Q: What does r²SCAN give for Y2Ni5Cu5 (space group Pmmm) (remark: 43% if the elements aren't told apart)?
A: The share of the equilibrium shape on its main form of face is 30 %.